strontium fluorosilicate (SrSiF6) (space group R-3, No. 148); G0W0@r2SCAN; least direct gap by G0W0 from r2SCAN 12.90 eV; excess of the least direct gap over the band gap by G0W0 from r2SCAN 0.00 eV
TlCu2VO4 (space group P-421c), start: r²SCAN; G0W0@r2SCAN; least direct gap by G0W0 from r2SCAN 3.06 eV; excess of the least direct gap over the band gap by G0W0 from r2SCAN 0.21 eV
Li2BaGeSe4 (space group I-42m); G0W0@r2SCAN; least direct gap by G0W0 from r2SCAN 3.03 eV; excess of the least direct gap over the band gap by G0W0 from r2SCAN 0.00 eV [observed: band gap = 2.4 eV (tetragonal)]
TlSe-type thallium indium selenide, start: r²SCAN; G0W0@r2SCAN; least direct gap by G0W0 from r2SCAN 1.53 eV; excess of the least direct gap over the band gap by G0W0 from r2SCAN 0.00 eV [observed: smallest direct gap = 1.36 eV (TlSe type, single crystal, forbidden direct transition fit, optical absorption)]